Simulation summary

Sc3Ni6In2 [Im-3m] was studied in r2SCAN, where its reflectance (450 nm) equals 55 %, its reflectance (550 nm) equals 64 %, its reflectance (633 nm) equals 65 % and its reflectance (650 nm) equals 66 %.
Sc6As2PS3 [C2/m] was studied in r2SCAN, where its reflectance (450 nm) equals 31 %, its reflectance (550 nm) equals 27 %, its reflectance (633 nm) equals 24 % and its reflectance (650 nm) equals 23 %.
Within r2SCAN, BaLaRuIn2 [P4/mmm] is found to have a reflectance (450 nm) of 45 %, a reflectance (550 nm) of 46 %, a reflectance (633 nm) of 41 % and a reflectance (650 nm) of 41 %.
YAg3Zn [P21/m] was studied in r2SCAN, where its reflectance (450 nm) equals 67 %, its reflectance (550 nm) equals 73 %, its reflectance (633 nm) equals 75 % and its reflectance (650 nm) equals 75 %.
Pd2In [Pnma] was studied in r2SCAN, where its reflectance (450 nm) equals 52 %, its reflectance (550 nm) equals 58 %, its reflectance (633 nm) equals 65 % and its reflectance (650 nm) equals 65 %.
ZnAl6 [Cmcm] was studied in r2SCAN, where its reflectance (450 nm) equals 91 %, its reflectance (550 nm) equals 91 %, its reflectance (633 nm) equals 91 % and its reflectance (650 nm) equals 91 %.
CoNi [P-3m1] was studied in r2SCAN, where its reflectance (450 nm) equals 68 %, its reflectance (550 nm) equals 68 %, its reflectance (633 nm) equals 69 % and its reflectance (650 nm) equals 69 %.
Sc2AsP [P6_3/mmc] was studied in r2SCAN, where its reflectance (450 nm) equals 42 %, its reflectance (550 nm) equals 40 %, its reflectance (633 nm) equals 40 % and its reflectance (650 nm) equals 40 %.